Computed values

PBE gives FeSi-type ruthenium monosilicide (P213) a unit cell volume (8 atoms) of 106.1 Å³.

HSE06 gives Pd2Ga (I4/mcm) a cell volume of 180.9 Å³ and a number of atoms in the cell of 12.

PBEsol predicts that TiWVC3 (P3m1) has a unit-cell volume (Z = 1) of 57.67 Å³.

PBE gives Li2Co3NbO8 (R-3m) a conventional cell volume (hexagonal axes) of 413.7 Å³ and a number of atoms in the cell of 42.

r2SCAN predicts that CrRh6Zn (P4/mmm) has a conventional cell volume of 108.6 Å³ and a number of atoms in the cell of 8.

HSE06 gives Ti6Ga2O (Fm-3m) a volume of the unit cell of 526.5 Å³ and a number of atoms in the cell of 36.

PBEsol predicts that LiMg2InSe4 (Ama2) has a cell volume of 830.6 Å³ and a number of atoms in the cell of 32.

HSE06 predicts that Pt2AgAuGa4 (Pm) has a unit cell volume (8 atoms) of 134.5 Å³.

SevenNet-0 (machine-learned potential) gives TiNiSi2 (Pmn21) a unit-cell volume (Z = 2) of 104.2 Å³.

rev-vdW-DF2 gives AlICl4 (C2/c) a unit-cell volume (Z = 4) of 658.1 Å³ and a volume per atom of 27.42 Å³.

PBEsol+U gives AgCu2VSe4 (P-42m) a volume of the conventional unit cell of 187.7 Å³ and a number of atoms in the cell of 8.

PBE+D3(BJ) predicts that NbW2MoS8 (P3m1) has a unit cell volume of 211.4 Å³ and a number of formula units Z of 1.

SevenNet-l3i5+D3(BJ) (machine-learned potential) gives Ba3Mg2Cu2Bi4 (P-3m1) a volume of the unit cell (Z = 1) of 346.7 Å³.

HSE06 predicts that CaCu4Sn (F-43m) has a volume of the unit cell (Z = 4) of 383.7 Å³.

PBEsol gives V4SnN2Se (P-6m2) a volume of the conventional unit cell (Z = 1) of 99.56 Å³.

r2SCAN+U predicts that NaMoO2 (P63/mmc) has a volume of the conventional unit cell of 188.6 Å³ and a number of atoms in the cell of 16.

r2SCAN predicts that AgGaSn (Fmmm) has a volume of the unit cell (Z = 8) of 507.8 Å³ and a volume per atom of 21.16 Å³.

PET-OMat-S+D3(BJ) (machine-learned potential) predicts that phosphoryl tribromide (Aem2) has a unit cell volume (20 atoms) of 603.0 Å³.

HSE06 predicts that Lu3Si7 (Cmmm) has a volume of the unit cell of 353.2 Å³ and a number of atoms in the cell of 20.

r2SCAN+D3(BJ) gives Nb4SeS (Imma) a unit cell volume (24 atoms) of 431.3 Å³ and a volume per atom of 17.97 Å³.

HSE06 gives Sc2In2YN5 (R3m) a conventional cell volume (hexagonal axes) of 371.9 Å³ and a number of atoms in the cell of 30.

r2SCAN+D3(BJ)-ATM predicts that Cu4SnGeS6 (Cm) has a volume of the unit cell of 453.3 Å³ and a number of atoms in the cell of 24.

revPBE predicts that tetragonal hafnium(IV) oxide has a volume of the unit cell (Z = 2) of 69.83 Å³ and a volume per atom of 11.64 Å³.

PBEsol gives LaBiNb2O8 (C2) a unit cell volume (24 atoms) of 318.7 Å³.